DFT results

Crystal & Space group & Case & Theory & Result \\
\hline
CrB-type NbB & Cmcm & +2.25% equibiaxial strain in (001), other strain components zero & PBEsol+DMFT & largest persistent d-electron local moment in the paramagnet 0.062 μ_B; largest instantaneous d-shell moment m$_{inst}$ 1.688 μ_B; quasi-particle mass in units of the bare band mass 1.075 \\
LaZnSbO & P4/nmm & - & r2SCAN & basal-plane hole effective mass 0.25 m_0; m$_h$* (∥ c) 1.8 m_0 \\
ScRu$_4$B$_4$ & I4$_1$/acd & - & r2SCAN & ΔH$_f$ -0.5 eV atom⁻¹ \\
Mg$_5$Ga$_2$(010) slab & Ibam & terminated by half a plane of Mg over Mg and Ga & r2SCAN & mean of the two principal surface stresses (tension positive) 0.7 N/m \\